{"formula": "CO₂", "sg": "P4₂/mnm", "case": "starting from the P41212 structure", "xc": "r2SCAN+D3(BJ)-ATM", "energy relative to the P42/mnm structure [meV/atom]": 0.00}